crystal	space group	method	result
Ba2ZnSe3	Pnma	r2SCAN+rVV10	mean on-site interatomic force constant (IFC) for Ba 71 N/m; mean on-site interatomic force constant (IFC) for Zn 81 N/m; mean on-site interatomic force constant (IFC) for Se 82 N/m
NiTi4(PO4)6	R-3	r2SCAN+U	mean on-site interatomic force constant (IFC) for Ni 133 N/m; mean on-site interatomic force constant (IFC) for Ti 408 N/m; mean on-site interatomic force constant (IFC) for P 984 N/m; mean on-site interatomic force constant (IFC) for O 356 N/m
In7GaO12	C2/c	r2SCAN	mean on-site interatomic force constant (IFC) for In 269 N/m; mean on-site interatomic force constant (IFC) for Ga 208 N/m; mean on-site interatomic force constant (IFC) for O 192 N/m
AgGaGeO4	I-4	r2SCAN	mean on-site interatomic force constant (IFC) for Ag 53 N/m; mean on-site interatomic force constant (IFC) for Ga 369 N/m; mean on-site interatomic force constant (IFC) for Ge 584 N/m; mean on-site interatomic force constant (IFC) for O 269 N/m
MgCdTeSe	R3m	r2SCAN+rVV10	mean on-site interatomic force constant (IFC) for Mg 77 N/m; mean on-site interatomic force constant (IFC) for Cd 92 N/m; mean on-site interatomic force constant (IFC) for Te 116 N/m; mean on-site interatomic force constant (IFC) for Se 97 N/m
2H-AgCoO2	P63/mmc	r2SCAN+U	mean on-site interatomic force constant (IFC) for Ag 158 N/m; mean on-site interatomic force constant (IFC) for Co 501 N/m; mean on-site interatomic force constant (IFC) for O 281 N/m
Cu2HgGeSe2S2	Fmm2	r2SCAN	mean on-site interatomic force constant (IFC) for Cu 60 N/m; mean on-site interatomic force constant (IFC) for Hg 64 N/m; mean on-site interatomic force constant (IFC) for Ge 201 N/m; mean on-site interatomic force constant (IFC) for Se 134 N/m; mean on-site interatomic force constant (IFC) for S 134 N/m
half-Heusler ThRhSb	-	r2SCAN+rVV10	mean on-site interatomic force constant (IFC) for Th 175 N/m; mean on-site interatomic force constant (IFC) for Rh 75 N/m; mean on-site interatomic force constant (IFC) for Sb 127 N/m
Ag6MgF8	R-3	r2SCAN	mean on-site interatomic force constant (IFC) for Ag 62 N/m; mean on-site interatomic force constant (IFC) for Mg 194 N/m; mean on-site interatomic force constant (IFC) for F 71 N/m
RhSnSbO6	P42nm	r2SCAN	mean on-site interatomic force constant (IFC) for Rh 516 N/m; mean on-site interatomic force constant (IFC) for Sn 421 N/m; mean on-site interatomic force constant (IFC) for Sb 533 N/m; mean on-site interatomic force constant (IFC) for O 260 N/m
AgIn3As2S2	P-4m2	r2SCAN+rVV10	mean on-site interatomic force constant (IFC) for Ag 45 N/m; mean on-site interatomic force constant (IFC) for In 137 N/m; mean on-site interatomic force constant (IFC) for As 164 N/m; mean on-site interatomic force constant (IFC) for S 115 N/m
Bi2Te3	R3m	r2SCAN+rVV10	mean on-site interatomic force constant (IFC) for Bi 73 N/m; mean on-site interatomic force constant (IFC) for Te 67 N/m
InPO4	Pnma	r2SCAN	mean on-site interatomic force constant (IFC) for In 268 N/m; mean on-site interatomic force constant (IFC) for P 1002 N/m; mean on-site interatomic force constant (IFC) for O 349 N/m
NaBrO3	P213	r2SCAN	mean on-site interatomic force constant (IFC) for Na 43 N/m; mean on-site interatomic force constant (IFC) for Br 659 N/m; mean on-site interatomic force constant (IFC) for O 218 N/m
NiCoRhO4	P4122	r2SCAN+U	mean on-site interatomic force constant (IFC) for Ni 226 N/m; mean on-site interatomic force constant (IFC) for Co 187 N/m; mean on-site interatomic force constant (IFC) for Rh 520 N/m; mean on-site interatomic force constant (IFC) for O 198 N/m
Sr7CaRh2O12	R32	r2SCAN	mean on-site interatomic force constant (IFC) for Sr 119 N/m; mean on-site interatomic force constant (IFC) for Ca 159 N/m; mean on-site interatomic force constant (IFC) for Rh 506 N/m; mean on-site interatomic force constant (IFC) for O 139 N/m
Ca2Cu2ZrS5	C2/m	r2SCAN	mean on-site interatomic force constant (IFC) for Ca 61 N/m; mean on-site interatomic force constant (IFC) for Cu 74 N/m; mean on-site interatomic force constant (IFC) for Zr 138 N/m; mean on-site interatomic force constant (IFC) for S 119 N/m
Sr3Fe2O5	Immm	r2SCAN+U	mean on-site interatomic force constant (IFC) for Sr 122 N/m; mean on-site interatomic force constant (IFC) for Fe 192 N/m; mean on-site interatomic force constant (IFC) for O 129 N/m
orthorhombic CsCaI3	Pnma	r2SCAN+rVV10	mean on-site interatomic force constant (IFC) for Cs 20 N/m; mean on-site interatomic force constant (IFC) for Ca 67 N/m; mean on-site interatomic force constant (IFC) for I 37 N/m
Sc3Hf5N8	R-3m	r2SCAN	mean on-site interatomic force constant (IFC) for Sc 202 N/m; mean on-site interatomic force constant (IFC) for Hf 251 N/m; mean on-site interatomic force constant (IFC) for N 208 N/m
Cu2In2SiS6	Cc	r2SCAN	mean on-site interatomic force constant (IFC) for Cu 36 N/m; mean on-site interatomic force constant (IFC) for In 140 N/m; mean on-site interatomic force constant (IFC) for Si 335 N/m; mean on-site interatomic force constant (IFC) for S 149 N/m
Mn2Ru(CN)6	P-31m	r2SCAN	mean on-site interatomic force constant (IFC) for Mn 99 N/m; mean on-site interatomic force constant (IFC) for Ru 575 N/m; mean on-site interatomic force constant (IFC) for C 687 N/m; mean on-site interatomic force constant (IFC) for N 597 N/m
Ir2Si	Pnma	r2SCAN	mean on-site interatomic force constant (IFC) for Ir 242 N/m; mean on-site interatomic force constant (IFC) for Si 179 N/m
Al(TeO3)F	P21/c	r2SCAN	mean on-site interatomic force constant (IFC) for Al 317 N/m; mean on-site interatomic force constant (IFC) for Te 473 N/m; mean on-site interatomic force constant (IFC) for O 254 N/m; mean on-site interatomic force constant (IFC) for F 154 N/m